DFT results

Within r2SCAN+rVV10, AuKSe (Cmcm, orthorhombic) is found to have a unit-cell volume of 342.6 Å³ and a number of formula units Z of 4.